DFT results

crystal	space group	functional	result
O3-NaTiO2	-	GGA-PBE	crystallographic density D_x 3.97 g/cm3; decomposition energy ΔE_d (compound minus competing phases) 6 meV per atom; E_coh 5.59 eV per atom; Fermi-level density of states 0.45 per eV per atom
Cs2ZnBr4	Pnma	r2SCAN+rVV10	static dielectric constant κ 7.2